Calculated properties

Crystal; Symmetry; Method; Volume of the conventional unit cell [Å³]; Number of atoms in the cell
Y2ZnSn; P21/m, No. 11; DFT (PBEsol); 198.8; 8